{"compound": "Ta2WRu5B2", "space_group": "#127", "method": "r2SCAN", "maximum ρλ over the transport axes [×10⁻¹⁶ Ω m²]": 362}
{"compound": "Rb2Li2MgZnSe4", "space_group": "#21", "method": "MACE-MPA-0 (machine-learned potential)", "θ_D from the mean sound velocity [K]": 213.9}
{"compound": "Sr2CoPd3Ga4", "space_group": "#115", "method": "PBEsol+SOC", "net magnetic moment μ [μB/atom]": 0.06}
{"compound": "Sr2Ni5Ge4", "space_group": "#12", "method": "r2SCAN", "shear modulus of elasticity [GPa]": 36.7, "tensile modulus [GPa]": 93.3, "ν": 0.27, "density [g/cm³]": 6.51, "bulk modulus −V(∂P/∂V) [GPa]": 66.6, "elastic anisotropy index Aᵁ": 1.9}